At the r2SCAN+U+rVV10 level, C4H16Cl2CuN4O8 (P-1, No. 2) shows a magnitude of e²qQ/h at the Cl site of 2.03 MHz and a highest NQR transition frequency for Cl of 1.02 MHz.
According to r2SCAN, Sr2H3Br (P-3m1, No. 164) has a magnitude of e²qQ/h at the Br site of 19.0 MHz and a highest NQR transition frequency for Br of 9.48 MHz.